Calculations on ZnTe (P63mc, hexagonal) (wavelength: 1550) with at 1550 nm, r2SCAN carried to HSE06's gap by Miller's rule yield a largest phase-matched effective d at 1550 nm of 0.00 pm/V, a phase-matched d²/n³ at 1550 nm of 0.00 pm²/V², a powder's d at 1550 nm of 28.68 pm/V and a largest d for like polarisations at 1550 nm of 57.01 pm/V.